1. triclinic HfZrO<sub>4</sub>(001) [baddeleyite (001)]/cubic ZnS(110), lattice match 2: r2SCAN+rVV10 work of separation 0.801 J/m², shortest distance across 1.94 Å, interface dipole -0.213 eV
2. orthorhombic PrNiSi<sub>2</sub>(101) surface (space group Cmcm, No. 63), treated as non-magnetic: r2SCAN meta-GGA surface energy 1.5 J/m²
3. SrNH (space group Pnma), C on N's site, in the growth that favours it most: r2SCAN with HSE06 band edges formation energy with Fermi level at valence band top (charge +2) 0.73 eV, formation energy with Fermi level at valence band top (charge 0) 3.28 eV, formation energy with Fermi level at valence band top (charge -1) 5.00 eV
4. orthorhombic Ni<sub>3</sub>Ir<sub>13</sub> (space group Amm2, No. 38): r2SCAN meta-GGA formation energy 0.1 eV per atom
5. ScCo2Zn10 (space group Cmcm): r2SCAN meta-GGA nearest neighbours (Co–Zn) 2.45 Å, nearest neighbours (Zn–Zn) 2.53 Å, nearest neighbours (Sc–Zn) 2.93 Å
6. Li3CuS8 (space group P21/c): r2SCAN meta-GGA magnetic moment 0.1 μB per atom
7. tetragonal Ru<sub>2</sub>InSn (space group P4/mmm, No. 123): r2SCAN meta-GGA states at the Fermi level 0.31 per eV per atom
8. inverse spinel CuGa<sub>2</sub>O<sub>4</sub> (space group Imma, No. 74): r2SCAN+U formation energy -1.8 eV per atom; vs measured: CuGa2O4 (Fd-3m): formation enthalpy -1228 kJ/mol (298 K)